Calculated properties

DFT-r2SCAN predicts that AgZn3 (Pmm2) has a width of hyperbolic range of 0.00 eV and a mean interband ε2 from 800 to 2500 nm of 17.

DFT-r2SCAN gives Ca2Ni6GeC (R-3m) a width of hyperbolic range of 0.00 eV and a mean interband ε2 from 800 to 2500 nm of 44.

DFT-r2SCAN predicts that Sr₄HgTl₃ (I4/mmm, no. 139) has a width of hyperbolic range of 0.00 eV and a mean interband ε2 from 800 to 2500 nm of 28.

DFT-r2SCAN gives SrNi2BiSb (P21/m) a width of hyperbolic range of 0.00 eV and a mean interband ε2 from 800 to 2500 nm of 30.

DFT-r2SCAN predicts that CeCoGe (P4/nmm, no. 129) has a width of hyperbolic range of 0.00 eV and a mean interband ε2 from 800 to 2500 nm of 28.

r2SCAN+rVV10 gives Bi₃As (R3m, no. 160) a width of hyperbolic range of 0.00 eV and a mean interband ε2 from 800 to 2500 nm of 62.

DFT-r2SCAN gives Ni₂Pd₂Zn₃ (R3̄m, no. 166) a width of hyperbolic range of 0.00 eV and a mean interband ε2 from 800 to 2500 nm of 34.

DFT-r2SCAN gives Sr₃Mg₂In₃ (Immm, no. 71) a width of hyperbolic range of 0.00 eV and a mean interband ε2 from 800 to 2500 nm of 40.

DFT-r2SCAN predicts that ScPt2In (P4/mmm) has a width of hyperbolic range of 0.35 eV and a mean interband ε2 from 800 to 2500 nm of 18.

DFT-r2SCAN gives KCu₄Sb₂ (R3̄m, no. 166) a width of hyperbolic range of 0.94 eV and a mean interband ε2 from 800 to 2500 nm of 5.1.

DFT-r2SCAN predicts that Y2NiIrAl4 (Amm2) has a width of hyperbolic range of 0.00 eV and a mean interband ε2 from 800 to 2500 nm of 28.

DFT-r2SCAN gives HfZr₉Al₂ (P4/mmm, no. 123) a width of hyperbolic range of 0.00 eV and a mean interband ε2 from 800 to 2500 nm of 57.

DFT-r2SCAN predicts that BaPdScS₃ (Cmcm, no. 63) has a width of hyperbolic range of 0.30 eV and a mean interband ε2 from 800 to 2500 nm of 5.1.

DFT-r2SCAN gives CaAu₃Si₂ (C2/m, no. 12) a width of hyperbolic range of 0.00 eV and a mean interband ε2 from 800 to 2500 nm of 37.

DFT-r2SCAN predicts that Y2NiZn2 (C2/m) has a width of hyperbolic range of 0.00 eV and a mean interband ε2 from 800 to 2500 nm of 42.

DFT-r2SCAN gives Ca₂Pt₂Ga (Immm, no. 71) a width of hyperbolic range of 0.00 eV and a mean interband ε2 from 800 to 2500 nm of 27.